We ran r2SCAN+rVV10 with independent particles and HSE06's gap, where absorption reaches 1 per μm on γ′-GaSe [R-3m] and found that its E(α = 1 μm⁻¹) is 1.95 eV.
We ran r²SCAN on Fe5 N1 [I4/m, #87] and found that its max. atomic moment is 2.67 μ_B, its magnetisation μ_0M is 2.39 T, its unsigned degree of spin polarisation at E_F is 60 % and its E(lowest non-FM order) − E(FM) is 82 meV per magnetic atom.
We ran r2SCAN+U+rVV10 on Ni3 O4 [Imma, #74] and found that its volume per atom is 9.7 Å3/atom.
When alpha-TiNI is calculated with r2SCAN+D4, the theoretical density is 4.96 g/cm^3.
When Rb1 S2 Sc1 [R-3m, #166] is calculated with r²SCAN, the optical permittivity ε_opt is 5.11, the lowest optical phonon frequency is 87 1/cm, the highest zone-centre vibrational frequency including the LO shift is 369 1/cm, the maximum principal refractive index n_max is 2.36 and the largest principal Born effective charge of Sc is 4.37 e.
When P3 Te1 Zr4 [P-6m2, #187] is calculated with PBEsol, the volume per atom is 19.4 Å3/atom.
We ran the study of a defect (r2SCAN, against HSE06's band edges) on N on O's site in K2Cd2O3 [P21/c] and found that its defect formation enthalpy at mid-gap E_F under the growth conditions most favourable to the defect is 2.97 eV and its classical barrier for nonradiative carrier capture is 0.57 eV.
When Mo3 N4 W1 [Fdd2, #43] is calculated with MACE-MPA-0 (machine-learned potential), the VRH shear modulus G is 215.0 GPa, the E_Hill is 551.3 GPa, the largest normal-mode wavenumber at the simulation cell's Brillouin-zone center is 657.7 1/cm, the energy relative to the C2/m ordering is 1.485 meV atom⁻¹, the ν_H is 0.282 and the v_L (polycrystal) is 8.012 km/s.
When Al1 H3 Li4 O2 [R-3m, #166] is calculated with r2SCAN+D4, the volume per atom is 7.9 Å3/atom.
We ran isotropic Eliashberg theory in r2SCAN on Os2 Tc1 Zr3 [Immm, #71] and found that its isotropic Eliashberg T_c (r2SCAN) is 0.0 K.
We ran r²SCAN on N1 Na1 Zn1 [P-6m2, #187] and found that its theoretical density is 4.13 g/cm^3, its atomization energy per atom is 2.54 eV atom⁻¹ and its Fermi-level density of states is 0.011 per eV per atom.
We ran r2SCAN+D3(BJ) on cubic K3Bi [Fm-3m, #225] (fixed K3Sb cell) and found that its hole conductivity effective mass (directional harmonic mean) is 0.431 m₀.